First-principles data

Compound; Symmetry; Functional; T_c (μ* = 0.10) [K]; T_c (μ* = 0.16) [K]
Li3Pb; Fm-3m; r²SCAN; 1.2; 0.32
Mo2RhPt; Pmm2; PBEsol with spin–orbit coupling; 0.19; 0.00
Sc2MgIr4Ga; P4/mmm; r²SCAN; 0.00; 0.00
Mo; Im-3m; r²SCAN; 1.5; 0.26
Ca6Mg2O; Fm-3m; r²SCAN; 0.00; 0.00
Y2Sc2O; P4/mmm; r²SCAN; 2.5; 0.93